Q: What does r2SCAN meta-GGA give for Al1 Se4 Y5 in I4/m?
A: The distance between the nearest yttrium and aluminum atoms is 2.88 Å and the distance between the nearest yttrium and selenium atoms is 2.90 Å.

Q: What does r2SCAN+rVV10 give for Ni1 Sb1 Si2 in P21/m?
A: The heat of formation is -0.23 eV per atom.

Task: estimate the r2SCAN meta-GGA result for a (001)-oriented Rh3 Sr1 Zr2 surface in P4/mmm.
Answer: work function Φ 1.97 eV

Q: What does r2SCAN+U give for KCoPO4·H2O in Pc?
A: The √⟨u_a²⟩ of K at 298 K is 0.120 Å, the root mean square displacement (RMSD) of K along the crystallographic b axis at 298 K is 0.140 Å, the √⟨u_c²⟩ of K at 298 K is 0.127 Å, the √⟨u_a²⟩ of Co at 298 K is 0.093 Å, the root mean square displacement (RMSD) of Co along the crystallographic b axis at 298 K is 0.090 Å and the √⟨u_c²⟩ of Co at 298 K is 0.086 Å.

Q: What does r2SCAN+SOC give for Sr2NbO3N in Cmcm (remark: The undoped crystal's own electrons and holes change the coefficient by 10 μV/K or more up to 10¹⁸ per cm³ at 900 K, and the second set's often at heavier doping and lower temperature too. Those values hang on the gap, and on giving electrons and holes the same relaxation time. r2SCAN usually makes a gap too narrow. HSE06 gives these bands a gap of 1.52 eV)?
A: The Seebeck coefficient along a at zero doping and T = 600 K is -738 μV K⁻¹, the Seebeck coefficient along a at zero doping and T = 900 K is -513 μV K⁻¹, the intrinsic Seebeck coefficient along the b axis at 600 K is -401 μV K⁻¹, the intrinsic Seebeck coefficient along the b axis at 900 K is -297 μV K⁻¹, the intrinsic Seebeck coefficient along the c axis at 600 K is -150 μV K⁻¹ and the intrinsic Seebeck coefficient along the c axis at 900 K is -115 μV K⁻¹.

Task: estimate the r2SCAN meta-GGA result for Au1 Ba2 O6 Sc1 in Fm-3m.
Answer: conduction-band Fröhlich electron–phonon coupling constant 1.71, e⁻ polaron binding energy 107 meV, electron-polaron mass m_pol 0.94 m₀, valence-band Fröhlich constant 3.94, polaron binding energy for holes 255 meV and polaron mass for holes 12 m₀

Q: What does r2SCAN+rVV10 give for Bi1 P1 Pb1 Sr2 in P21/m?
A: The distance between the nearest lead and phosphorus atoms is 2.63 Å, the distance between the nearest strontium and phosphorus atoms is 2.93 Å and the distance between the nearest lead and bismuth atoms is 3.17 Å.

Task: estimate the r2SCAN with HSE06 band edges result for the point defect Va_{As} in cristobalite-type BAsO4 (remark: further charges may be stable).
Answer: (+3/+2) CTL above the VBM 1.82 eV, (+3/+2) CTL below the CBM 5.04 eV, (+2/+1) CTL above the VBM 1.95 eV, (+2/+1) CTL below the CBM 4.91 eV, (+1/-1) CTL above the VBM 3.49 eV and (+1/-1) CTL below the CBM 3.37 eV

Task: estimate the HSE06 hybrid DFT result for Ag3CuCl8 in C2/m.
Answer: computed minimum direct band gap 1.53 eV

Q: What does r2SCAN meta-GGA give for the point defect Va_{Sr}[0] in Mg3 N4 Si1 Sr1 in I41/a (Sr-rich)?
A: The energy of formation with atoms fixed at their unrelaxed positions is 6.41 eV.

Q: What does r2SCAN+rVV10 give for Bi1 Cu1 O4 Ti1 in Cmme?
A: The density ρ is 6.68 g/cm3, the signed distance to the hull of all other phases (positive above) is 137 meV per atom and the cohesive energy (E_coh) is 5.23 eV per atom.

Task: estimate the r2SCAN+rVV10 with HSE06 band edges result for Ti5Al2C3(0001) on CdCN2(01-12) (remark: this method failed a lab check: a barrier's change between two metals on one substrate).
Answer: electron Schottky barrier 1.54 eV and hole Schottky barrier 2.05 eV

Q: What does r2SCAN+U+rVV10 give for Cl6 Cs1 Mn1 Rh1 in P312?
A: The E_hull is 50 meV per atom and the density ρ is 3.11 g/cm3.

Task: estimate the r2SCAN+U shifted to the HSE06 gap result for Cr1 F6 Mn1 Sb1 in C2/c.
Answer: n (λ = 589 nm, E at 26° to a) 1.67, n(589 nm) at 35° from the b axis 1.73 and principal refractive index at 589 nm (axis inclined 45° to c) 1.78

Task: estimate the HSE06 hybrid DFT result for C8H4N4O2Pb in C2221.
Answer: computed VBM–CBM gap 4.57 eV

Task: estimate the HSE06 hybrid DFT result for the point defect Sb_{Ca} in Ag1 Ca1 Sb1 Te3 in P21/m.
Answer: (+1/0) CTL above the VBM 0.60 eV, (+1/0) CTL below the CBM 0.62 eV, (0/-1) CTL above the VBM 0.97 eV and (0/-1) CTL below the CBM 0.24 eV